Calculated properties

At the r2SCAN level, Lu$_6$WO$_{12}$ [R$\bar{3}$, No. 148] shows an energy of formation of -3.6 eV/atom.
At the BEEF-vdW level, ScTiPd [P-62m] shows a density of states within about 0.2 eV of the Fermi level of 1.003 states/eV per atom.